Calculated properties

[rVV10] Hf4NbS10 (C2/m): unit-cell volume = 662.8 Å³, number of formula units Z = 2
[r2SCAN] Zn2Rh4TiHf (P4/mmm, no. 123): conventional cell volume = 115.6 Å³, number of formula units Z = 1
[MACE-MPA-0 (machine-learned potential)] VTi3C3 (Cmcm, no. 63): unit-cell volume = 311.3 Å³, number of atoms in the cell = 28, volume per atom = 11.12 Å³
[LAK] cubic potassium hexafluorochromate(IV): volume of the unit cell (Z = 4) = 516.5 Å³
[HSE06] AlCaLiP2 (Cmc21, no. 36): volume of the unit cell (Z = 4) = 377.8 Å³
[r2SCAN+U] CoBe4CuO6 (P-3m1, no. 164): unit cell volume = 93.60 Å³, number of formula units Z = 1
[PBEsol] Ni2Pd2TiHf2Sb4 (Pm, no. 6): cell volume V (Z = 1) = 205.1 Å³
[r2SCAN+rVV10] MoSnSSe3 (Pm, no. 6): conventional cell volume (6 atoms) = 141.4 Å³